Sc3SiC (#221) by HSE06 hybrid DFT => ν_VRH 0.172, polycrystalline longitudinal elastic wave velocity v_l 8.556 km s⁻¹, transverse elastic wave velocity in the polycrystal 5.386 km s⁻¹, θ_D from elastic constants 684.5 K
Zr5S4 (#87) by r2SCAN meta-GGA => absorptive part of the interband relative permittivity at 0.5 eV 54, absorptive part of the interband relative permittivity at 0.75 eV 40, absorptive part of the interband relative permittivity at 1 eV 27, absorptive part of the interband relative permittivity at 1.25 eV 21, absorptive part of the interband relative permittivity at 1.5 eV 22, absorptive part of the interband relative permittivity at 2 eV 13
MoRu5 (Cm) by r2SCAN meta-GGA => bulk elastic modulus 325 GPa
BaRh5As3 (#63) by r2SCAN meta-GGA => ρλ figure of merit along the worst transport axis 40.6 ×10⁻¹⁶ Ω m²